Computed values

Within r2SCAN meta-GGA, rhombohedral PtTi<sub>3</sub>N (No. 167) is found to have a Fermi-level DOS including spin-orbit effects of 0.55 per eV per atom and a cohesive energy E<sub>c</sub> including the spin-orbit interaction of 6.14 eV per atom.

C18H16N2O2S2 (P-1) was studied in r2SCAN+rVV10, where its cell volume per atom equals 9.7 Å3/atom.

tetragonal Pt<sub>6</sub>NiMg (No. 123) was studied in r2SCAN meta-GGA, where its principal EFG component V<sub>zz</sub> at the Mg site equals 0.17 ×10²¹ V/m², its η of the EFG at Mg equals 0.96, its Mg quadrupolar coupling constant C<sub>Q</sub> (absolute value) equals 0.834 MHz, its highest pure quadrupole resonance frequency of magnesium equals 0.222 MHz and its principal EFG component V<sub>zz</sub> at the Ni site equals -9.13 ×10²¹ V/m².

the orthorhombic Nd<sub>2</sub>BaS<sub>4</sub>(302) surface (No. 62) was studied in r2SCAN+rVV10, where its surface energy per unit area equals 0.83 J/m².

Within r2SCAN meta-GGA, Ti2GeC MAX phase (P63/mmc) is found to have a clean-limit London penetration depth (r2SCAN, with any spin-orbit correction) of 49 nm, a r2SCAN superconducting coherence length in the clean limit, including any spin-orbit correction of 2860 nm, a product λ⟨ω²⟩ of EPC constant and mean square phonon frequency in r2SCAN, with any SOC correction of 466 meV² and an ω<sub>log</sub> of 24.6 meV.

tetragonal SnCs<sub>3</sub>F<sub>7</sub> (No. 127) was studied in r2SCAN meta-GGA, where its conduction-band density-of-states effective mass equals 0.66 m_e, its N<sub>c</sub> at room temperature equals 1.4e+19 per cm³, its energy offset of the second conduction band from the first equals 0.85 eV, its hole effective mass m<sub>p</sub>* equals 3.7 m_e, its hole DOS effective mass equals 17 m_e and its effective density of states in the valence band at room temperature equals 1.7e+21 per cm³.

tetragonal AlZnTiSc (No. 119) was studied in r2SCAN meta-GGA, where its magnetization M equals 0.00 μB/atom.

Within r2SCAN meta-GGA, orthorhombic RuCo<sub>2</sub>Mn<sub>3</sub>As<sub>3</sub> (No. 38) is found to have a mean Bader charge on manganese atoms of 0.89 e, a mean Bader charge on cobalt atoms of -0.03 e, a mean Bader charge on ruthenium atoms of -0.37 e and a mean Bader charge on arsenic atoms of -0.74 e.

Ru2RhCo (P2/m) was studied in DFT (PBEsol), where its minimum optical phonon frequency ω<sub>min</sub> at the Γ point (imaginary modes negative) equals 98.87 cm-1, its dimensionless electron–phonon coupling λ<sub>el</sub>-ph equals 0.476 and its mean free path l<sub>e</sub> of conduction electrons at room temperature equals 5.648 nm.

Within DFT (PBEsol), orthorhombic CuLa<sub>2</sub>Si (No. 25) is found to have a minimum optical phonon frequency ω<sub>min</sub> at the Γ point (imaginary modes negative) of 48.92 cm-1.

Within r2SCAN+rVV10, tetragonal BaGe<sub>2</sub>As<sub>2</sub> (No. 105) (for T = 600 K) is found to have an a-axis lattice thermal conductivity of 0.90 W/m·K, a κ<sub>ph</sub> ∥ b of 0.90 W/m·K and a κ<sub>L</sub> along c of 0.90 W/m·K.

Within r2SCAN+rVV10, trigonal Cs<sub>2</sub>TeO<sub>3</sub> (cesium tellurite) (No. 150) is found to have a mean Bader charge on cesium atoms of 0.86 e, a mean Bader charge on tellurium atoms of 2.11 e and a mean Bader charge on oxygen atoms of -1.28 e.

rhombohedral InMg<sub>3</sub>Ca<sub>2</sub> (No. 166) was studied in r2SCAN meta-GGA, where its K<sub>0</sub> equals 35 GPa.

monoclinic SmNd<sub>2</sub>Rb<sub>3</sub>Te<sub>6</sub> (No. 12) was studied in r2SCAN+rVV10, where its electron mass parallel to the b-axis equals 0.42 m_e, its electron effective mass along [100] equals 0.42 m_e and its effective electron mass along c* equals 0.72 m_e.

Within r2SCAN shifted to the HSE06 gap, K3AgPu2O9 (P-3m1) is found to have a calculated E<sub>onset</sub> − E<sub>g</sub> of 0.08 eV, an optical absorption edge at 10 μm⁻¹ (direct transitions only) of 2.30 eV, a direct absorption coefficient at 589 nm of 0.67 per μm and an ideal solar cell efficiency η (thickness L = 0.5 μm, direct absorption) of 19.2 %.

orthorhombic Ni<sub>3</sub>CoYb<sub>2</sub>Si<sub>4</sub> (No. 21) was studied in r2SCAN meta-GGA (remark: 4f moments left out), where its near-Fermi-level density of states (DOS, window half-width ≈ 0.4 eV) equals 0.511 states/eV per atom, its spin polarization P close to the Fermi level equals 3.94 % and its highest spin magnetic moment among all atomic sites equals 0.964 Bohr magnetons.

Within r2SCAN meta-GGA, orthorhombic Au<sub>5</sub>CuSc<sub>6</sub> (No. 65) is found to have a CIE L* of 65, a colour parameter a* of 17, a colour coordinate b* of 9 and a C* of 19.

Within r2SCAN+U, Ba2FeTiO6 (Fm-3m) is found to have a cell volume per atom of 12.7 Å3/atom.

a-Ta-La-Si-Ti-O (cation ratio Ta:La:Si:Ti = 53:21:18:8) was studied in r2SCAN+rVV10 (remark: a learned potential made the glass; this method failed its lab check; its conductivities tend to be low), where its thermal conductivity (Allen-Feldman, 100 K) equals 0.335 W/m·K, its thermal conductivity (Allen-Feldman, 150 K) equals 0.446 W/m·K, its thermal conductivity (Allen-Feldman, 200 K) equals 0.528 W/m·K, its thermal conductivity (Allen-Feldman, 250 K) equals 0.588 W/m·K, its thermal conductivity (Allen-Feldman, 400 K) equals 0.693 W/m·K and its thermal conductivity (Allen-Feldman, 500 K) equals 0.728 W/m·K.

triclinic V<sub>3</sub>LiO<sub>6</sub> (No. 1) was studied in HSE06 hybrid DFT, where its calculated min. direct gap equals 2.32 eV.

Within r2SCAN+U, Al4Cr2O9 (P-3c1) (at 600 K) is found to have a cubic-to-harmonic force ratio in percent at classical thermal displacements of 16, a Γ<sub>4ph</sub> as a percentage of Γ<sub>total</sub> for heat-carrying phonons of 5 and a percentage of lattice thermal conductivity from wave-like tunnelling of 10.

Within r2SCAN meta-GGA, tetragonal PdSbO<sub>4</sub> (No. 109) is found to have a magnetic transition temperature (MFA) of 448 K and a Weiss temperature θ<sub>W</sub> of 448 K.

Sn<sub>Zn</sub> in ilmenite-type zinc metastannate (No. 148) was studied in DD-RSH-CAM (remark: further charges may be stable), where its (2+/+) CTL above the VBM equals 4.57 eV, its (2+/+) CTL below the CBM equals 0.07 eV, its (+/0) CTL above the VBM equals 4.62 eV and its (+/0) CTL below the CBM equals 0.02 eV.

Within r2SCAN+rVV10, trigonal Y<sub>2</sub>Ge<sub>2</sub>N<sub>4</sub>Se (No. 147) is found to have a theoretical density of 5.27 g/cm³ and a cohesive energy of 5.44 eV per atom.

ZrNi5Pt3 (Imm2) was studied in EAM (force field), where its K<sub>0</sub> equals 185 GPa.

orthorhombic Ca<sub>5</sub>As<sub>4</sub> (No. 64) (for T = 600 K) was studied in r2SCAN+rVV10, where its a-axis lattice thermal conductivity equals 1.1 W/m·K, its κ<sub>ph</sub> ∥ b equals 0.99 W/m·K and its κ<sub>L</sub> along c equals 1.2 W/m·K.

Within r2SCAN meta-GGA, monoclinic Ru<sub>6</sub>V<sub>3</sub>Nb (No. 11) is found to have a principal EFG component V<sub>zz</sub> at the Nb site of 2.39 ×10²¹ V/m², a η of the EFG at Nb of 0.67, a Nb quadrupolar coupling constant C<sub>Q</sub> (absolute value) of 18.5 MHz and a highest pure quadrupole resonance frequency of niobium of 2.96 MHz.

tetragonal In<sub>2</sub>MgCa (No. 123) was studied in r2SCAN meta-GGA, where its absorption cross section per unit volume of a small sphere in water from 400 to 700 nm equals 16 μm²/μm³ and its absorption cross section per unit volume of a small sphere in water from 700 to 1350 nm equals 3.0 μm²/μm³.

Within SevenNet-0 (machine-learned potential), half-Heusler HfNiSn (F-43m) is found to have a Hill shear modulus of 32.00 GPa, a Young's modulus (Voigt–Reuss–Hill average) of 88.49 GPa, a second-order elastic constant C<sub>11</sub> of 178.6 GPa, a second-order elastic constant C<sub>12</sub> of 99.34 GPa, a second-order elastic constant C<sub>44</sub> of 27.74 GPa and a polycrystalline Poisson's ratio ν (Hill average) of 0.383. Measurements on it find a shear modulus of 65.9 GPa (half-Heusler, isotropic polycrystal, printed as c44, RUS), a Young's modulus of 161.1 GPa (half-Heusler, polycrystal, hot-pressed, RUS) and a Poisson's ratio of 0.223 (half-Heusler, polycrystal, RUS).

Within r2SCAN meta-GGA, a (11-3)-oriented surface of orthorhombic ErNiO<sub>3</sub> (erbium nickelate) (No. 62) is found to have a work function Φ of 5.95 eV.

Within r2SCAN+rVV10, monoclinic Hf<sub>2</sub>RbCl<sub>9</sub> (No. 13) is found to have an energy above hull (E<sub>hull</sub>) of 0.0 meV/atom, a cohesive energy of 4.41 eV per atom, a theoretical density of 3.84 g/cm³ and an E<sub>form</sub> (SOC) of -2.239 eV per atom.

Within r2SCAN meta-GGA, tetragonal SnPt<sub>3</sub>La (No. 107) is found to have an interband contribution to ε<sub>2</sub> at 3 eV of 12 and an interband contribution to ε<sub>2</sub> at 5 eV of 6.4.